Computed values

GGA-PBEsol gives ZrSi2-type HfSi2 a ρ(300 K) for 8 nm × 8 nm wire of 30.3 uOhm cm.